{"compound": "Hf3TiCN3", "space_group": "Pmmm", "method": "r²SCAN", "lowest zone-center optical phonon frequency (negative if imaginary) [cm^-1]": 120.1, "average linear thermal expansion coefficient at room temperature [ppm/°C]": 6.653, "Grüneisen parameter at room temperature": 1.922, "Cp at room temperature [J/(mol K)]": 157.84, "298.15 K entropy [J/(mol K)]": 163.20}